crystal  symmetry  functional  calculated E_gap [eV]
NiV2Br6  P-31m  r2SCAN  0.64